Computed values

| Formula | Space group | Method | Result |
|---|---|---|---|
| LaNdRh4Pt6 | Immm | r2SCAN | volume of the unit cell 431.0 Å³; number of atoms in the cell 24; volume per atom 17.96 Å³ |
| RbBi2BrF6 | No. 12 | r²SCAN+rVV10 | volume of the unit cell (20 atoms) 355.8 Å³ |